Calculated properties

At the GGA-PBE level, CoGe2Ni (Pmc2_1) shows a unit cell volume of 108.0 Å³ and a number of atoms in the cell of 8. At the MACE-MPA-0 (machine-learned potential) level, YCoAl2 (Cmcm) shows a volume of the conventional unit cell (16 atoms) of 282.5 Å³. According to r2SCAN meta-GGA, La2Pt3RhSb4 (P-4m2) has a volume of the unit cell (Z = 1) of 227.6 Å³ and a volume per atom of 22.76 Å³. According to GGA-PBEsol, CHfSTa (P-6m2) has a conventional cell volume of 110.5 Å³ and a number of formula units Z of 2. At the PBE+U level, Ag2CdF7Fe (Imma) shows a volume of the unit cell (Z = 4) of 680.2 Å³. According to r2SCAN meta-GGA, Si4W3 (I4/mmm) has a unit cell volume of 192.4 Å³ and a number of atoms in the cell of 14. According to PET-OMAD-S (machine-learned potential), Al2CNTi4 (P-3m1) has a unit cell volume (Z = 1) of 105.9 Å³ and a volume per atom of 13.24 Å³. According to r2SCAN meta-GGA, Mn2O2F (Imma) has a unit-cell volume of 219.8 Å³, a number of atoms in the cell of 20 and a volume per atom of 10.99 Å³. According to GGA-PBEsol, B2GeIr2 (I4/mmm) has a volume of the conventional unit cell (Z = 2) of 115.7 Å³. According to GGA-PBEsol, rocksalt MgS (Fm-3m) has a cell volume (8 atoms) of 138.8 Å³. According to r²SCAN+U, Cr2LiO8Sc (C2/m) has a unit-cell volume (24 atoms) of 301.7 Å³. At the GGA-PBEsol level, LaNaO6Ta2 (P4/mmm) shows a volume of the conventional unit cell of 127.8 Å³ and a number of atoms in the cell of 10. According to SevenNet-0 (machine-learned potential), CrSn2 (P6_422) has a volume of the unit cell (9 atoms) of 198.8 Å³ and a volume per atom of 22.09 Å³. According to HSE06 hybrid DFT, Ag2GeRaS4 (I-42m) has a conventional cell volume of 394.2 Å³ and a number of atoms in the cell of 16. According to r2SCAN meta-GGA, CuPdPtS4 (Imma) has a unit cell volume of 496.4 Å³ and a number of formula units Z of 4. According to revPBE, Co3Ni3Pd (R3) has a unit cell volume (hexagonal axes) of 247.7 Å³ and a number of atoms in the cell of 21.